First-principles data

NbWIrCu [Pmm2] / DFT-PBEsol / unit cell volume: 58.39 Å³ / number of formula units Z: 1
SrRuAgP [#129] / MACE-MPA-0 (machine-learned potential) / unit cell volume (Z = 2): 179.0 Å³ / volume per atom: 22.38 Å³
Ge₃Sn₃P₅N₃ [#174] / PET-MAD-S 1.6 (machine-learned potential) / unit cell volume: 284.6 Å³ / number of atoms in the cell: 14
Cd₃ZnSTe₃ [#160] / DFT (LDA) / unit cell volume (hexagonal axes): 709.4 Å³ / number of formula units Z: 3
Sr₃Cu₃Mn₂O₄Se₃ [#6] / DFT-r2SCAN / unit cell volume: 247.3 Å³ / number of atoms in the cell: 15
Cu₂TeI₆ [#148] / BEEF-vdW / unit cell volume (hexagonal axes): 1108 Å³ / number of formula units Z: 3
HgMgTe2 [R3m] / r2SCAN+D3(BJ)-ATM+SOC / unit cell volume (hexagonal axes): 407.3 Å³ / number of atoms in the cell: 12
Li₃Ni₄BeAl₆ [#166] / DFT-r2SCAN / unit cell volume (hexagonal axes): 499.4 Å³ / number of formula units Z: 3
MgZn3O4 [P3m1] / AM05 / unit cell volume (8 atoms): 95.40 Å³ / volume per atom: 11.92 Å³
TaSi2 [I4/mmm] / DFT-r2SCAN / unit cell volume: 87.00 Å³ / number of formula units Z: 2 / volume per atom: 14.50 Å³
WAlSeS₃ [#38] / SOGGA / unit cell volume: 229.2 Å³ / number of formula units Z: 2 / volume per atom: 19.10 Å³
MoPF [P-6m2] / rev-vdW-DF2 / unit cell volume (6 atoms): 89.28 Å³
Cs₃SO₄F [#215] / SevenNet-0 (machine-learned potential) / unit cell volume: 214.6 Å³ / number of atoms in the cell: 9
V₂AlC [#166] / DFT-r2SCAN / unit cell volume (hexagonal axes, 12 atoms): 145.1 Å³
GePbCSn [#160] / DFT (LDA) / unit cell volume (hexagonal axes): 264.4 Å³ / number of atoms in the cell: 12
RbMnP3O9 [R3] / r2SCAN+U / unit cell volume (hexagonal axes, Z = 3): 686.7 Å³
PtIn₂Te₂Se₂ [#156] / r2SCAN+rVV10 / unit cell volume: 201.5 Å³ / number of formula units Z: 1
Cs₃La₂NpSe₆ [#12] / r2SCAN+rVV10 / unit cell volume: 844.1 Å³ / number of formula units Z: 2 / volume per atom: 35.17 Å³
BaAgAlGa2 [Imm2] / DFT-PBEsol / unit cell volume (Z = 2): 222.2 Å³
AgAlS₂ [#156] / DFT-PBEsol / unit cell volume (4 atoms): 71.47 Å³ / volume per atom: 17.87 Å³
CsTaF₆ [#132] / DFT-r2SCAN / unit cell volume: 333.6 Å³ / number of atoms in the cell: 16
PtI4 [Pbca] / r2SCAN+rVV10 / unit cell volume (40 atoms): 1395 Å³
Ba₂ZrSnO₆ [#123] / SevenNet-0 (machine-learned potential) / unit cell volume (10 atoms): 150.5 Å³
Cd₅HgS₃Se₃ [#8] / DFT-PBEsol / unit cell volume (24 atoms): 638.5 Å³ / volume per atom: 26.60 Å³
ScMnFe₂C [#123] / DFT-r2SCAN (remark: doubtful) / unit cell volume: 63.71 Å³ / number of formula units Z: 1
RaMnAs₂ [#25] / DFT-r2SCAN / unit cell volume (Z = 4): 437.1 Å³ / volume per atom: 27.32 Å³
Sc₂O₂S [#194] / DFT-r2SCAN / unit cell volume (10 atoms): 136.2 Å³
MgSc₂In₃ [#10] / DFT-r2SCAN / unit cell volume (Z = 1): 133.4 Å³
AgAu [#123] / DFT-PBEsol / unit cell volume (Z = 1): 33.48 Å³
NaTlZnCl₄ [#11] / r2SCAN+rVV10 / unit cell volume: 361.3 Å³ / number of formula units Z: 2
LiAg₂F₆ [#150] / DFT-r2SCAN / unit cell volume (27 atoms): 339.4 Å³
Na₂Sm₂Ti₃O₁₀ [#139] / DFT-r2SCAN / unit cell volume: 410.4 Å³ / number of formula units Z: 2 / volume per atom: 12.07 Å³